DFT results

r2SCAN+rVV10 run on SnRbClF2 (Cm, #8) finished: volume of the unit cell (10 atoms) = 246.4 Å³
vdW-DF2 run on Pt2TeSCl4 (P1, #1) finished: volume of the unit cell = 213.8 Å³, number of atoms in the cell = 8
rev-vdW-DF2 run on Janus SnSSe (P3m1) finished: volume of the unit cell = 73.88 Å³, number of formula units Z = 1
MS-PBEl run on rhodium zinc silicide (Rh2ZnSi) (P4/mmm, #123) finished: volume of the unit cell (Z = 1) = 52.00 Å³